Computed values

| formula | symmetry | functional | net magnetic moment [μB/atom] | lab value |
|---|---|---|---|---|
| Li6Mn4O7 | R3 | r2SCAN meta-GGA | 0.0 | - |
| Ba4Bi2O | I4mm | r2SCAN meta-GGA | 0.0 | - |
| Co2TiSi | Fm-3m | r2SCAN meta-GGA | 0.5 | saturation moment per atom = 0.49 μB (L2_1) |
| Lu2CS | R-3m | r2SCAN meta-GGA | 0.0 | - |
| Zr2N2ICl | Pmmn | r²SCAN+rVV10 | 0.0 | - |
| Sr2Ta3O9 | P4/mmm | r2SCAN meta-GGA | 0.0 | - |
| IrO2 | P-3m1 | vdW-DF3-opt2 | 0.0 | - |
| Tl3SnF5 | Cmcm | r2SCAN meta-GGA | 0.0 | - |